{"compound": "monoclinic BeSiAsP", "space_group": "Cc", "method": "G0W0 with spin-orbit coupling", "calculated E_gap [eV]": 1.9}